Computed values

At the r²SCAN level, orthorhombic Al₄NAs₃ (Pmm2, #25) (in the Ga₄NAs₃ lattice) shows an electronic DOS in a window of about ±0.2 eV centered on the Fermi energy of 0.019 states/eV per atom.

At the GGA-PBEsol level, trigonal SrGa₂Si₂ (P-3m1, #164) shows an electronic DOS in a window of about ±0.2 eV centered on the Fermi energy of 0.204 states/eV per atom, a Drude plasma frequency for light polarized along c of 2.488 eV, an orientationally averaged ρλ figure of merit of 34.50 10⁻¹⁶ Ω m², a basal-plane ρλ of 30.23 10⁻¹⁶ Ω m² and a ρ0λ along c of 48.07 10⁻¹⁶ Ω m².

According to WC, orthorhombic RuIr₅ (Cmmm, #65) has an electronic DOS in a window of about ±0.2 eV centered on the Fermi energy of 0.875 states/eV per atom.

According to MVS, SnPd2Cu (P4/mmm) has an electronic DOS in a window of about ±0.2 eV centered on the Fermi energy of 0.404 states/eV per atom and a mean Fermi speed of 6.889 10⁵ m/s.

According to MGGAC, Ti5In (P-62m) (+0.5% biaxial strain in the (0001) plane) has an electronic DOS in a window of about ±0.2 eV centered on the Fermi energy of 0.723 states/eV per atom.

According to rMS-RPBEl, Zr2Ir3Cd2 (R-3m) (+1.2% uniaxial strain along [1-100]) has an electronic DOS in a window of about ±0.2 eV centered on the Fermi energy of 0.507 states/eV per atom.

At the r²SCAN level, cubic HfFeIrZn (F-43m, #216) (remark: doubtful: the run may have ended in a false, metastable or unconverged electronic or spin state) shows an electronic DOS in a window of about ±0.2 eV centered on the Fermi energy of 1.277 states/eV per atom, a mean Fermi speed of 2.264 10⁵ m/s, a spin polarisation in the vicinity of the Fermi level of -64.36 % and a largest on-site spin moment of 2.493 Bohr magnetons.

At the WC level, hexagonal Sc₄C₂SbAs (P-6m2, #187) shows an electronic DOS in a window of about ±0.2 eV centered on the Fermi energy of 0.311 states/eV per atom.

At the vdW-DF-cx level, rhombohedral Ir₃PtAl₄ (R-3m, #166) shows an electronic DOS in a window of about ±0.2 eV centered on the Fermi energy of 0.715 states/eV per atom.

According to GGA-PBEsol, SnGe (P-3m1) has an electronic DOS in a window of about ±0.2 eV centered on the Fermi energy of 0.242 states/eV per atom and a mean Fermi speed of 4.485 10⁵ m/s.

According to r²SCAN, FeCo2PtN (P4/mmm) (at 6 GPa) has an electronic DOS in a window of about ±0.2 eV centered on the Fermi energy of 0.521 states/eV per atom, a spin polarisation in the vicinity of the Fermi level of -67.40 % and a largest on-site spin moment of 2.910 Bohr magnetons.

At the HSE level, a film, in (001) orientation, of Ag₂In (approximately 12 Å in thickness, {0001}-oriented in the parent hexagonal frame, tin in place of the outermost indium) shows an electronic DOS in a window of about ±0.2 eV centered on the Fermi energy of 0.291 states/eV per atom.

According to MS-B86bl, orthorhombic Sr₂Al₃Ge (Pmm2, #25) has an electronic DOS in a window of about ±0.2 eV centered on the Fermi energy of 0.318 states/eV per atom.

According to DFT-LDA, MnCo3Pt2Ni2 (P-4m2) has an electronic DOS in a window of about ±0.2 eV centered on the Fermi energy of 1.220 states/eV per atom, a spin polarisation in the vicinity of the Fermi level of -20.92 % and a largest on-site spin moment of 3.200 Bohr magnetons.

According to r²SCAN, Nb3Ru4Zn (R-3m) has an electronic DOS in a window of about ±0.2 eV centered on the Fermi energy of 0.503 states/eV per atom, a polycrystalline shear modulus in the Voigt-Reuss-Hill approximation of 98.48 GPa, an aggregate Young's modulus Y (VRH) of 260.4 GPa, an elastic stiffness coefficient c11 of 376.3 GPa, an elastic stiffness coefficient c12 of 172.0 GPa and an elastic stiffness coefficient c13 of 179.1 GPa.

At the r²SCAN level, the (100) face of orthorhombic TaNiP (Pnma, #62) (9.1 Å slab) shows an electronic DOS in a window of about ±0.2 eV centered on the Fermi energy of 0.550 states/eV per atom.